Calculated properties

[RPBE] layered perovskite distrontium titanate: unit cell volume = 200.3 Å³, number of formula units Z = 2
[DFT (r2SCAN)] L12 CuPt3 in Pm-3m, #221: unit cell volume (4 atoms) = 57.68 Å³, volume per atom = 14.42 Å³